{"compound": "tetragonal SrTiO3", "space_group": "I4/mcm", "system": "Al on Ti's site", "method": "r2SCAN with HSE06 band edges", "remark": "By its imaginary polar vibration the perfect crystal would distort at 0 K, and these numbers are for the undistorted form", "(−/+) level's depth below the conduction band minimum [eV]": 2.94}